Within PBEsol, Mg3Cd2ZnTe6 in P3m1 is found to have a conventional cell volume (12 atoms) of 393.6 Å³ and a volume per atom of 32.80 Å³.

MoAl₁₅C₈ in #156 was studied in r2SCAN, where its conventional cell volume equals 315.6 Å³ and its number of formula units Z equals 1.

Within HSE12s, SrPdIn₄ in #63 is found to have a conventional cell volume of 595.9 Å³ and a number of atoms in the cell of 24.

Cs2CuAlI6 in Fm-3m was studied in PBE, where its conventional cell volume (Z = 4) equals 1529 Å³.

Within MACE-MPA-0 (machine-learned potential), K5PtCuO2 in P4/mmm is found to have a conventional cell volume of 272.7 Å³ and a number of formula units Z of 1.

LiAg₃Ti₂O₆ in #12 was studied in r2SCAN, where its conventional cell volume equals 292.1 Å³, its number of atoms in the cell equals 24 and its volume per atom equals 12.17 Å³.

Sc₄P₃S in #221 was studied in PET-OMAD-S (machine-learned potential), where its conventional cell volume (Z = 1) equals 142.5 Å³ and its volume per atom equals 17.81 Å³.

Ge₂H₄O₂SSe in #7 was studied in rVV10, where its conventional cell volume (20 atoms) equals 296.0 Å³.

Within SCAN+rVV10, In3Te4 in R-3m is found to have a conventional cell volume (hexagonal axes) of 647.0 Å³, a number of atoms in the cell of 21 and a volume per atom of 30.81 Å³.

Within r2SCAN, Li₂ZrF₆ in #136 is found to have a conventional cell volume (Z = 2) of 207.2 Å³ and a volume per atom of 11.51 Å³.

Within vdW-DF-cx, Li₄CaMgSn₂ in #166 is found to have a conventional cell volume (hexagonal axes, 24 atoms) of 477.0 Å³ and a volume per atom of 19.88 Å³.

ScGaAl2N4 in C2/m was studied in PBEsol, where its conventional cell volume equals 149.3 Å³ and its number of formula units Z equals 2.

Within r2SCAN, PdPtGa2Al in P3m1 is found to have a conventional cell volume (5 atoms) of 80.55 Å³.

Within r2SCAN, Ga2SeI4 in I4/mmm is found to have a conventional cell volume of 527.5 Å³ and a number of formula units Z of 2.

B1 BaS was studied in SevenNet-0 (machine-learned potential), where its conventional cell volume (Z = 4) equals 269.8 Å³.

Within PBEsol, VPd5 in Cmmm is found to have a conventional cell volume of 170.4 Å³ and a number of formula units Z of 2.